Computed values

Calculations on La4Co3O9 (lanthanum cobalt oxide) [Pnma] with r2SCAN+U yield a unit cell volume (Z = 4) of 885.8 Å³.
With PET-OMat-S (machine-learned potential), we obtain for Pd3C (palladium carbide) [R-3c] a unit cell volume (hexagonal axes) of 322.0 Å³ and a number of formula units Z of 6.
With r2SCAN, we obtain for bismuth oxyselenide [I4/mmm] a unit cell volume (10 atoms) of 186.6 Å³.
With LDA, we obtain for Au3Ge (gold germanide) [Pm-3m] a cell volume of 68.42 Å³ and a number of formula units Z of 1.
Calculations on Nb2AsS10 [P2_12_12] with r2SCAN+rVV10 yield a unit cell volume of 1325 Å³ and a number of formula units Z of 4.
With MACE-MPA-0 (machine-learned potential), we obtain for YNi2Ge2 (yttrium nickel germanide) [I4/mmm] a unit cell volume of 162.5 Å³ and a number of formula units Z of 2.
With PBEsol, we obtain for the W-Ag compound W4Ag [I4/m] a conventional cell volume (10 atoms) of 159.2 Å³.
Calculations on Pb2HfTiO6 [Imm2] with SevenNet-0 (machine-learned potential) yield a cell volume V (20 atoms) of 273.9 Å³.
With HSE06, we obtain for Ga3AlN4 [Pm] a cell volume V of 88.96 Å³ and a number of formula units Z of 1.
With MACE-MPA-0 (machine-learned potential), we obtain for CuGaCl4 (copper gallium chloride) [I-4] a unit cell volume (Z = 2) of 350.9 Å³ and a volume per atom of 29.24 Å³.
Calculations on Pb2VO4 (lead vanadium oxide) [I4/mmm] with r2SCAN yield a conventional cell volume of 189.8 Å³ and a number of atoms in the cell of 14.
Calculations on Sn5S2SeTe2 [C2/m] with MACE-MPA-0 (machine-learned potential) yield a conventional cell volume of 571.2 Å³ and a number of formula units Z of 2.